Computed values

Compound, Symmetry, Case, Functional, Remark, Result
MoSi₂ (001)/LaBO₃ (101), -, -, r2SCAN+rVV10, -, d_min (film–substrate) 1.74 Å; interface dipole 1.89 eV
LiMnPd₂, P-6m2, -, r²SCAN, -, magnetic moment 0.0 Bohr magnetons per atom
Mg₇Zn₃, C2/m, -, r²SCAN, -, Im ε_inter at ħω = 0.5 eV 137; Im ε_inter at ħω = 0.75 eV 93; Im ε_inter at ħω = 1 eV 55; Im ε_inter at ħω = 1.25 eV 39; Im ε_inter at ħω = 1.5 eV 34; Im ε_inter at ħω = 2 eV 16
monoclinic ZrO2, P21/c, Ga on Zr's site next to Si on Zr's site, HSE06, some electrons of Ga_Zr–Si_Zr(-3) may be the host's own; the host may rearrange around Ga_Zr–Si_Zr(-3); a level of Ga_Zr–Si_Zr may be missing, trap level E_t − E_v (3-/-) 5.12 eV